Calculations on ZnGeF6 (P-31c) with OFR2 yield a formation energy of -2.4 eV per atom.

Calculations on the cesium copper gallium sulfide Cs2Cu3GaS4 (Ibam, No. 72) with r²SCAN yield a formation energy of -0.8 eV per atom.

Calculations on KGaPH (P3m1) with RPA@r2SCAN yield a formation energy of -0.5 eV per atom.

Calculations on Ti2MoRu4Ag intermetallic (P4/mmm, No. 123) with PET-MAD-S 1.6 (machine-learned potential) yield a formation energy of -0.3 eV per atom.

Calculations on Ca6TaO8 (Fm-3m) with r²SCAN yield a formation energy of -3.1 eV per atom.

With r2SCAN+rVV10, we obtain for PtCuBe2 intermetallic (Fm-3m, No. 225) a formation energy of -0.5 eV per atom.

Calculations on ZrAuAl intermetallic (P63/mmc, No. 194) with GGA-PBEsol yield a formation energy of -0.6 eV per atom.

With r²SCAN, we obtain for LaCe2Pd4Ge2Si2 (Immm, No. 71) a formation energy of -1.0 eV per atom.

With r2SCAN+rVV10, we obtain for the sodium uranium tin selenide Na2U2SnSe6 (C2/m, No. 12) a formation energy of -1.3 eV per atom.

Calculations on RhIr intermetallic (C2/m, No. 12) with r²SCAN yield a formation energy of 0.0 eV per atom.

Calculations on Na2Pd(SeO3)2 (C2/m, No. 12) with r²SCAN yield a formation energy of -1.2 eV per atom.

Calculations on HfZrGe2Se8 (I-4, No. 82) with GGA-PBEsol yield a formation energy of -0.7 eV per atom.